Computed values

formula; space group; functional; AFQMC correction to the cohesive energy [eV/atom]
CaMgF4; C2/c; AFQMC on cohesion (against r2SCAN); -0.07